Computed values

* 6H-perovskite Ru₂InBa₃O₉: r2SCAN net magnetic moment 0.00 μB per formula unit
* Y2Co3ZnGe4 in P-4m2: r2SCAN net magnetic moment 0.00 μB per formula unit
* L21 GaMnCo₂: vdW-DF-cx net magnetic moment 4.08 μB per formula unit
* Pt7Sn8MoS8 in P1: r2SCAN net magnetic moment 0.00 μB per formula unit
* NbCaNaKAs₃ in Pnma, no. 62: r2SCAN net magnetic moment 0.00 μB per formula unit
* CoK₄O₂F₃ in P4/nmm, no. 129: r2SCAN net magnetic moment 0.00 μB per formula unit
* SnZnO₂ in Pnnm, no. 58: r2SCAN+rVV10 net magnetic moment 0.00 μB per formula unit
* VHf₁₀Sb₅ in I422, no. 97: r2SCAN net magnetic moment 0.00 μB per formula unit
* SnHfO₄ in P2/c, no. 13: r2SCAN net magnetic moment 0.00 μB per formula unit
* Cu₈Sr₁₅NaO₂₄ in C2, no. 5: r2SCAN+U net magnetic moment 0.00 μB per formula unit
* Au₂Sr₃ in R3̄, no. 148: r2SCAN net magnetic moment 0.00 μB per formula unit
* Ce2CuAgO2S2 in P21/m: PBEsol (remark: another spin order may be lower) net magnetic moment 1.50 μB per formula unit
* ZnPd₇Ca₂P₃ in I4̄m2, no. 119: r2SCAN net magnetic moment 0.00 μB per formula unit
* NiMnTiHfSi₂ in P2₁/m, no. 11: optB88-vdW net magnetic moment 0.00 μB per formula unit
* VLiO₂ in Cmcm, no. 63: r2SCAN+U net magnetic moment 0.00 μB per formula unit
* NiPt₂Co₃Fe₂ in Amm2, no. 38: PBEsol (remark: another spin order may be lower) net magnetic moment 12.10 μB per formula unit
* KAsS₂ in Cc, no. 9: r2SCAN net magnetic moment 0.00 μB per formula unit
* CuNi₃Co₄ in P2/m, no. 10: optPBE-vdW (remark: another spin order may be lower) net magnetic moment 8.20 μB per formula unit
* Rh₂Co in Cm, no. 8: r2SCAN net magnetic moment 3.30 μB per formula unit
* K2MnF4 in I4/mmm: PBE+U net magnetic moment 0.00 μB per formula unit
* AlMnAc₃S₇ in P6₃, no. 173: r2SCAN net magnetic moment 0.00 μB per formula unit
* Ni₄Pt₃Fe₃Mn₂ in Pm, no. 6: LDA (remark: another spin order may be lower) net magnetic moment 15.36 μB per formula unit
* Ag₂K₃HP₄O₁₄ in P1̄, no. 2: r2SCAN net magnetic moment 0.00 μB per formula unit
* Hg2WS2 in P3m1: r2SCAN+rVV10 net magnetic moment 0.00 μB per formula unit
* scheelite-type lutetium vanadate: PBE net magnetic moment 0.00 μB per formula unit
* Y5Ge4 in Pnma: revTPSS net magnetic moment 0.00 μB per formula unit
* rocksalt thorium(IV) carbide: r2SCAN+rVV10 net magnetic moment 0.00 μB per formula unit
* Pd₃As₂P₄ in Pbca, no. 61: r2SCAN net magnetic moment 0.00 μB per formula unit
* Al₄Sr in I4/mmm, no. 139: r2SCAN+rVV10 net magnetic moment 0.00 μB per formula unit
* GaZnAgSe₃ in Cm, no. 8: HSE06 net magnetic moment 0.00 μB per formula unit
* Hf4V3C3Cl7F in P3m1: r2SCAN net magnetic moment 0.00 μB per formula unit
* Cu₂RbI₂Br in Cmcm, no. 63: r2SCAN+rVV10 net magnetic moment 0.00 μB per formula unit